Within r2SCAN meta-GGA, Cr1 Si1 Zr1 (space group Pnma) is found to have a MFA critical temperature T_c of 1690 K, a Weiss temperature θ_W of -1540 K, a magnon energy bandwidth of 366 meV and a maximum magnon velocity of 120 km/s.
Within r2SCAN meta-GGA, Ni5 Pt1 Se8 (space group F-43m) is found to have a MFA critical temperature T_c of 92 K, a Weiss temperature θ_W of -4.4 K and a magnon energy bandwidth of 231 meV.